Simulation summary

| Formula | Symmetry | Theory | Result |
|---|---|---|---|
| cadmoselite (CdSe) | - | PET-MAD-S 1.6 (machine-learned potential) | conventional cell volume (Z = 2) 115.4 Å³; volume per atom 28.84 Å³ |
| Al2NBr | P-6m2 | rVV10 | conventional cell volume 166.0 Å³; number of atoms in the cell 8 |